Crystal & Symmetry & System & Method & Remark & Result \\
\hline
BiInWO6 & P-31c & electrons & r²SCAN with spin–orbit coupling & - & thermopower S with 1e+18 carriers/cm³ at 600 K -622 μV K⁻¹; thermopower S with 1e+19 carriers/cm³ at 600 K -424 μV K⁻¹; thermopower S with 1e+20 carriers/cm³ at 600 K -233 μV K⁻¹; thermopower S with 1e+21 carriers/cm³ at 600 K -78 μV K⁻¹ \\
BaGeB₂Se₆ & No. 1 & valence-band holes & r²SCAN with spin–orbit coupling & - & thermopower S with 1e+18 carriers/cm³ at 600 K 709 μV K⁻¹; thermopower S with 1e+19 carriers/cm³ at 600 K 511 μV K⁻¹; thermopower S with 1e+20 carriers/cm³ at 600 K 316 μV K⁻¹; thermopower S with 1e+21 carriers/cm³ at 600 K 137 μV K⁻¹ \\
rubidium tetracyanoplatinate & No. 74 & valence-band holes & HSE06 with spin–orbit coupling & - & thermopower S with 1e+18 carriers/cm³ at 600 K 685 μV K⁻¹; thermopower S with 1e+19 carriers/cm³ at 600 K 487 μV K⁻¹; thermopower S with 1e+20 carriers/cm³ at 600 K 286 μV K⁻¹; thermopower S with 1e+21 carriers/cm³ at 600 K 70 μV K⁻¹ \\
ErPdP & No. 62 & valence-band holes & r²SCAN with spin–orbit coupling & The undoped crystal's own electrons and holes change the coefficient by 10 μV/K or more up to 10¹⁹ per cm³ at 300 K, up to 10²⁰ at 600 K and up to 10²⁰ at 900 K, and the second set's often at heavier doping and lower temperature too. Those values, of which some even have their sign reversed, hang on the overlap, and on giving electrons and holes the same relaxation time. r2SCAN can close a real gap. In the DFT code and without spin-orbit coupling, HSE06 gives these bands no gap & thermopower S with 1e+18 carriers/cm³ at 600 K -26 μV K⁻¹; thermopower S with 1e+19 carriers/cm³ at 600 K -14 μV K⁻¹; thermopower S with 1e+20 carriers/cm³ at 600 K 58 μV K⁻¹; thermopower S with 1e+21 carriers/cm³ at 600 K 26 μV K⁻¹ \\
SrTa₂N₄ & No. 63 & electrons as charge carriers & HSE06 with spin–orbit coupling & - & thermopower S with 1e+18 carriers/cm³ at 600 K -493 μV K⁻¹; thermopower S with 1e+19 carriers/cm³ at 600 K -297 μV K⁻¹; thermopower S with 1e+20 carriers/cm³ at 600 K -124 μV K⁻¹ \\
Pd₂OF₂ & No. 141 & electrons as charge carriers & HSE06 with spin–orbit coupling & - & thermopower S with 1e+18 carriers/cm³ at 600 K -771 μV K⁻¹; thermopower S with 1e+19 carriers/cm³ at 600 K -573 μV K⁻¹; thermopower S with 1e+20 carriers/cm³ at 600 K -374 μV K⁻¹; thermopower S with 1e+21 carriers/cm³ at 600 K -174 μV K⁻¹ \\
ordered Hg₀.₅Cd₀.₅Te & No. 8 & valence-band holes & HSE06 with spin–orbit coupling & - & thermopower S with 1e+18 carriers/cm³ at 600 K 492 μV K⁻¹; thermopower S with 1e+19 carriers/cm³ at 600 K 341 μV K⁻¹; thermopower S with 1e+20 carriers/cm³ at 600 K 161 μV K⁻¹; thermopower S with 1e+21 carriers/cm³ at 600 K 52 μV K⁻¹ \\
silver indium telluride & No. 33 & electrons as charge carriers & r²SCAN with spin–orbit coupling & The undoped crystal's own electrons and holes change the coefficient by 10 μV/K or more up to 10¹⁸ per cm³ at 900 K, and the second set's often at heavier doping and lower temperature too. Those values hang on the gap, and on giving electrons and holes the same relaxation time. r2SCAN usually makes a gap too narrow. HSE06 gives these bands a gap of 0.85 eV & thermopower S with 1e+18 carriers/cm³ at 600 K -255 μV K⁻¹; thermopower S with 1e+19 carriers/cm³ at 600 K -106 μV K⁻¹ \\
YHSe & No. 187 & electrons as charge carriers & HSE06 with spin–orbit coupling & - & thermopower S with 1e+18 carriers/cm³ at 600 K -422 μV K⁻¹; thermopower S with 1e+19 carriers/cm³ at 600 K -230 μV K⁻¹; thermopower S with 1e+20 carriers/cm³ at 600 K -84 μV K⁻¹ \\
K₂LiAlH₆ & No. 166 & valence-band holes & HSE06 with spin–orbit coupling & - & thermopower S with 1e+18 carriers/cm³ at 600 K 662 μV K⁻¹; thermopower S with 1e+19 carriers/cm³ at 600 K 464 μV K⁻¹; thermopower S with 1e+20 carriers/cm³ at 600 K 270 μV K⁻¹; thermopower S with 1e+21 carriers/cm³ at 600 K 108 μV K⁻¹ \\
laurionite-type barium hydroxychloride & - & electrons as charge carriers & r²SCAN with spin–orbit coupling & - & thermopower S with 1e+18 carriers/cm³ at 600 K -515 μV K⁻¹; thermopower S with 1e+19 carriers/cm³ at 600 K -319 μV K⁻¹; thermopower S with 1e+20 carriers/cm³ at 600 K -141 μV K⁻¹; thermopower S with 1e+21 carriers/cm³ at 600 K -76 μV K⁻¹ \\
zirconium tritelluride & No. 11 & electrons as charge carriers & r²SCAN with spin–orbit coupling & The undoped crystal's own electrons and holes change the coefficient by 10 μV/K or more up to 10²¹ per cm³ at 300 K, up to 10²¹ at 600 K and up to 10²¹ at 900 K, and the second set's often at heavier doping and lower temperature too. Those values hang on the overlap, and on giving electrons and holes the same relaxation time. r2SCAN can close a real gap. HSE06 gives these bands no gap & thermopower S with 1e+18 carriers/cm³ at 600 K -35 μV K⁻¹; thermopower S with 1e+19 carriers/cm³ at 600 K -35 μV K⁻¹; thermopower S with 1e+20 carriers/cm³ at 600 K -34 μV K⁻¹; thermopower S with 1e+21 carriers/cm³ at 600 K -20 μV K⁻¹ \\
V₂MoO₈ & No. 35 & valence-band holes & r²SCAN with spin–orbit coupling & The undoped crystal's own electrons and holes change the coefficient by 10 μV/K or more up to 10¹⁸ per cm³ at 900 K, and the second set's often at heavier doping and lower temperature too. Those values hang on the gap, and on giving electrons and holes the same relaxation time. r2SCAN usually makes a gap too narrow. HSE06 gives these bands a gap of 2.12 eV & thermopower S with 1e+18 carriers/cm³ at 600 K 735 μV K⁻¹; thermopower S with 1e+19 carriers/cm³ at 600 K 536 μV K⁻¹; thermopower S with 1e+20 carriers/cm³ at 600 K 338 μV K⁻¹; thermopower S with 1e+21 carriers/cm³ at 600 K 144 μV K⁻¹ \\
Zr2ON2 & P1 & electrons & r²SCAN with spin–orbit coupling & - & thermopower S with 1e+18 carriers/cm³ at 600 K -531 μV K⁻¹; thermopower S with 1e+19 carriers/cm³ at 600 K -334 μV K⁻¹; thermopower S with 1e+20 carriers/cm³ at 600 K -153 μV K⁻¹; thermopower S with 1e+21 carriers/cm³ at 600 K -34 μV K⁻¹ \\
Zn₂GeTe₄ & No. 121 & electrons as charge carriers & r²SCAN with spin–orbit coupling & The undoped crystal's own electrons and holes change the coefficient by 10 μV/K or more up to 10¹⁸ per cm³ at 600 K and up to 10¹⁹ at 900 K, and the second set's often at heavier doping and lower temperature too. Those values hang on the gap, and on giving electrons and holes the same relaxation time. r2SCAN usually makes a gap too narrow. HSE06 gives these bands a gap of 0.88 eV & thermopower S with 1e+18 carriers/cm³ at 600 K -409 μV K⁻¹; thermopower S with 1e+19 carriers/cm³ at 600 K -319 μV K⁻¹; thermopower S with 1e+20 carriers/cm³ at 600 K -160 μV K⁻¹; thermopower S with 1e+21 carriers/cm³ at 600 K -68 μV K⁻¹ \\
Al₂GeTe₄ & No. 82 & electrons as charge carriers & r²SCAN with spin–orbit coupling & The undoped crystal's own electrons and holes change the coefficient by 10 μV/K or more up to 10¹⁸ per cm³ at 600 K and up to 10¹⁹ at 900 K, and the second set's often at heavier doping and lower temperature too. Those values hang on the gap, and on giving electrons and holes the same relaxation time. r2SCAN usually makes a gap too narrow. HSE06 gives these bands a gap of 0.88 eV & thermopower S with 1e+18 carriers/cm³ at 600 K -456 μV K⁻¹; thermopower S with 1e+19 carriers/cm³ at 600 K -386 μV K⁻¹; thermopower S with 1e+20 carriers/cm³ at 600 K -202 μV K⁻¹; thermopower S with 1e+21 carriers/cm³ at 600 K -77 μV K⁻¹ \\
kotoite (magnesium orthoborate) & - & electrons as charge carriers & r²SCAN with spin–orbit coupling & - & thermopower S with 1e+18 carriers/cm³ at 600 K -483 μV K⁻¹; thermopower S with 1e+19 carriers/cm³ at 600 K -288 μV K⁻¹; thermopower S with 1e+20 carriers/cm³ at 600 K -116 μV K⁻¹ \\
BaTi(PO₄)₂ & No. 12 & electrons as charge carriers & r²SCAN with spin–orbit coupling & - & thermopower S with 1e+18 carriers/cm³ at 600 K -770 μV K⁻¹; thermopower S with 1e+19 carriers/cm³ at 600 K -571 μV K⁻¹; thermopower S with 1e+20 carriers/cm³ at 600 K -372 μV K⁻¹; thermopower S with 1e+21 carriers/cm³ at 600 K -169 μV K⁻¹ \\
pyrostilpnite silver thioantimonite & - & electrons as charge carriers & HSE06 with spin–orbit coupling & - & thermopower S with 1e+18 carriers/cm³ at 600 K -672 μV K⁻¹; thermopower S with 1e+19 carriers/cm³ at 600 K -474 μV K⁻¹; thermopower S with 1e+20 carriers/cm³ at 600 K -281 μV K⁻¹; thermopower S with 1e+21 carriers/cm³ at 600 K -110 μV K⁻¹ \\
K2PtC2 & P-3m1 & electrons & r²SCAN with spin–orbit coupling & The undoped crystal's own electrons and holes change the coefficient by 10 μV/K or more up to 10¹⁸ per cm³ at 600 K and up to 10¹⁹ at 900 K, and the second set's often at heavier doping and lower temperature too. Those values hang on the gap, and on giving electrons and holes the same relaxation time. r2SCAN usually makes a gap too narrow. HSE06 gives these bands a gap of 1.32 eV & thermopower S with 1e+18 carriers/cm³ at 600 K -555 μV K⁻¹; thermopower S with 1e+19 carriers/cm³ at 600 K -370 μV K⁻¹; thermopower S with 1e+20 carriers/cm³ at 600 K -185 μV K⁻¹; thermopower S with 1e+21 carriers/cm³ at 600 K -57 μV K⁻¹ \\
Ca₂MgBiN & No. 123 & electrons as charge carriers & HSE06 with spin–orbit coupling & - & thermopower S with 1e+18 carriers/cm³ at 600 K 11 μV K⁻¹; thermopower S with 1e+19 carriers/cm³ at 600 K -2 μV K⁻¹; thermopower S with 1e+20 carriers/cm³ at 600 K -57 μV K⁻¹ \\
CuScS₂ & No. 156 & electrons as charge carriers & r²SCAN with spin–orbit coupling & The undoped crystal's own electrons and holes change the coefficient by 10 μV/K or more up to 10¹⁸ per cm³ at 900 K, and the second set's often at heavier doping and lower temperature too. Those values hang on the gap, and on giving electrons and holes the same relaxation time. r2SCAN usually makes a gap too narrow. HSE06 gives these bands a gap of 1.89 eV & thermopower S with 1e+18 carriers/cm³ at 600 K -692 μV K⁻¹; thermopower S with 1e+19 carriers/cm³ at 600 K -494 μV K⁻¹; thermopower S with 1e+20 carriers/cm³ at 600 K -299 μV K⁻¹; thermopower S with 1e+21 carriers/cm³ at 600 K -133 μV K⁻¹ \\
BiAlAsO6 & P-31c & electrons & HSE06 with spin–orbit coupling & - & thermopower S with 1e+18 carriers/cm³ at 600 K 4 μV K⁻¹; thermopower S with 1e+19 carriers/cm³ at 600 K 4 μV K⁻¹; thermopower S with 1e+20 carriers/cm³ at 600 K 2 μV K⁻¹; thermopower S with 1e+21 carriers/cm³ at 600 K -15 μV K⁻¹ \\
CaAgBi & P63mc & electrons & HSE06 with spin–orbit coupling & - & thermopower S with 1e+18 carriers/cm³ at 600 K -62 μV K⁻¹; thermopower S with 1e+19 carriers/cm³ at 600 K -67 μV K⁻¹; thermopower S with 1e+20 carriers/cm³ at 600 K -97 μV K⁻¹; thermopower S with 1e+21 carriers/cm³ at 600 K -90 μV K⁻¹ \\